DFT results

r2SCAN predicts that Ba₄MnO₁₂Pa₃ (space group Im3̄m) has a 5f-projected electron count per Pa site in the occupied bands of 1.8, an occupied Pa 5f band center relative to the Fermi level of -4.24 eV, a 2p-projected electron count per O site in the occupied bands of 4.8 and an occupied O 2p band center relative to the Fermi level of -5.55 eV.
r2SCAN predicts that Rh₆YZn₅ (space group Immm) has a Fermi-level DOS projected onto Y 4d orbitals (per eV per Y atom) of 0.21, a Fermi-level DOS projected onto Rh 4d orbitals (per eV per Rh atom) of 0.61 and a Fermi-level DOS projected onto Zn 3d orbitals (per eV per Zn atom) of 0.017.
r2SCAN gives Li₂MgO₄Pb (space group I4̄m2) an E_hull of 11 meV atom⁻¹, a crystal binding energy relative to isolated atoms of 4.30 eV/atom, a density of 6.17 g/cm^3 and a formation energy with SOC of -1.889 eV/atom.
r2SCAN predicts that CuMo₅Nb₆ (space group Immm) has a product of resistivity and electron mean free path along the least favourable axis of 13.0 ×10⁻¹⁶ Ω m².